Simulation summary

SiGe (Pmma) (-1% biaxial strain in the (001) plane) was studied in r²SCAN, where its longest Si–neighbour distance in the first coordination sphere equals 2.391 Å and its out-of-plane strain normal to (001) equals 0.715 %.
Within GGA-PBEsol, C54 titanium disilicide (+0.75% [010] uniaxial strain) is found to have a longest Si–neighbour distance in the first coordination sphere of 2.772 Å and an average transverse strain of -0.049 %.